SnCuCa (space group P6̄m2)
functional: r²SCAN
plasma frequency: 4.89 eV
rms Fermi velocity: 9.19 ×10⁵ m/s
resistivity times mean free path: 19.9 ×10⁻¹⁶ Ω m²
lowest plasma frequency: 3.59 eV
highest plasma frequency: 6.78 eV
resistivity times mean free path along best axis: 11.1 ×10⁻¹⁶ Ω m²

Mn3GaN (space group Cmcm)
functional: r²SCAN
shear modulus: 74 GPa
Young's modulus: 181 GPa

Ti₂MgO₄ (space group Imma)
functional: r2SCAN+U
rms displacement at 298 K (O, a): 0.080 Å
rms displacement at 298 K (O, b): 0.079 Å
rms displacement at 298 K (O, c): 0.070 Å

Sm₂O₂CN₂ (space group P3̄m1), point defect S(N)
functional: HSE
remark: further charges may be stable; 4f levels left out
transition level above valence band (+1/0): 2.99 eV
transition level below conduction band (+1/0): 2.06 eV
transition level above valence band (0/-1): 3.05 eV
transition level below conduction band (0/-1): 2.00 eV

UKGeO₅ (space group C2/c)
functional: HSE
calculated band gap: 3.9 eV

C₂₇H₁₈Br₂ (space group C2)
functional: r2SCAN+rVV10
gap slope with pressure: -165 meV/GPa
calculated gap slope with log volume: 1.54 eV
calculated least direct gap slope with log volume: 1.56 eV
hydrostatic bulk modulus: 9.3 GPa

ScGe2 (space group Cmcm), +3.6% uniaxial strain along [001]
functional: HSE
lowest optical phonon at the zone centre (negative if imaginary): 82.09 cm⁻¹

Pd7SbTe2 (space group I4/mmm)
functional: r²SCAN
interband ε2 (3 eV): 8.4
interband ε2 (5 eV): 5.0